First-principles data

formula  space group  case  method  remark  vacuum work function [eV]
cubic CaMgPd2(110) surface  Fm-3m, #225  -  r²SCAN  -  3.2
cubic Sc2CoNi(110) surface  Fm-3m, #225  -  r2SCAN+rVV10  -  4.0
monoclinic HfAu5(100) surface  C2/m, #12  17.6 Å thick film  HSE12s  -  4.9
Sr2Au2Bi  -  (110) slab, around 14 Å in thickness, indices relative to the ordered structure's axes  HSE06  doubtful  2.5
In2GeSTe2  I4mm  (110) surface, 8.9 Å film  LDA  doubtful: the cell's symmetry or starting geometry may have kept it from a lower structure  4.6
rhombohedral HfZr2MoC4(11-20) surface  R3m, #160  6.5 Å thick film  PBEsol  -  3.4
monoclinic HfNb5C4(001) surface  C2/m, #12  top layer Nb, then Nb and C  r²SCAN  -  3.6
full-Heusler MgPd2Sb(110) surface  -  -  r²SCAN  -  4.3
Hf3Zn2In  -  (101) film, about 12 Å thick ({301} on the underlying tetragonal axes), with Cu for the outermost Zn  r²SCAN  -  4.0
tetragonal YSc4Pd5(101) surface  P4/mmm, #123  9.8 Å thick film  HSE06  -  3.6
Ga4Si3P3N13  P-43n  (110) surface  r²SCAN  -  6.6
Li2Ca  Fd-3m  (111) surface, ending in half a plane of Ca over 3 Li  r²SCAN  -  2.8